DFT results

RhNi2Se6 [No. 12]
functional: r²SCAN+rVV10
remark: metallic, and in good metals electrons carry most of the heat
Pugh's ratio B/G: 2.10
longitudinal sound velocity vL: 3.86 km/s
shear wave velocity: 2.08 km/s
Debye sound velocity vD: 2.32 km/s
θD: 262 K
κ_min: 0.64 W/mK

Ti5CO2N2 [No. 166]
functional: r²SCAN
remark: metallic, and in good metals electrons carry most of the heat
Pugh's ratio B/G: 1.72
longitudinal sound velocity vL: 9.19 km/s
shear wave velocity: 5.26 km/s
Debye sound velocity vD: 5.84 km/s
θD: 814 K
κ_min: 2.4 W/mK